Computed values

We ran r2SCAN+rVV10 on V3C2 in Cmcm and found that its cell volume is 192.8 Å³ and its number of formula units Z is 4.
When LiY2Sn2 in P4/mbm is calculated with DFT (PBE), the cell volume is 262.1 Å³, the number of formula units Z is 2 and the volume per atom is 26.21 Å³.
When Nb2C in P-3m1 is calculated with r2SCAN meta-GGA, the cell volume is 42.36 Å³, the number of formula units Z is 1 and the volume per atom is 14.12 Å³.
When Al2GaYN4 in P-42m is calculated with PET-OMAD-S+D3(BJ) (machine-learned potential), the cell volume is 97.31 Å³, the number of atoms in the cell is 8 and the volume per atom is 12.16 Å³.